Within r²SCAN, KUAsS (P4/nmm) is found to have a cell volume of 280.7 Å³ and a number of atoms in the cell of 8.